Computed values

Cu4Zn2Sn2SeS3Te4 (space group Cm, #8)
functional: HSE
remark: doubtful: it includes the strain energy of another functional's geometry
energy relative to the composition-weighted average of Cu2ZnSnSe2Te2 and Cu2ZnSnS2Te2 in their Fmm2 forms: 0.371 meV/atom